First-principles data

Calculations on Cs2NaInF6 (Fm-3m) with DFT (LDA) yield a unit cell volume of 643.3 Å³ and a number of atoms in the cell of 40.
Calculations on tetragonal V2Co2SiGe (P-4m2, no. 115) with DFT (r2SCAN) yield a unit-cell volume of 79.82 Å³, a number of formula units Z of 1 and a volume per atom of 13.30 Å³.
Calculations on SrMn2Sb2 (P-3m1) with DFT (r2SCAN) (remark: not the ground state; doubtful: it relaxed to a cell whose proportions differ from the given one's by over 8%) yield a volume of the unit cell (5 atoms) of 145.6 Å³ and a volume per atom of 29.12 Å³.
With DFT (r2SCAN), we obtain for orthorhombic SrCoN (Pnma, no. 62) a unit cell volume of 219.1 Å³ and a number of atoms in the cell of 12.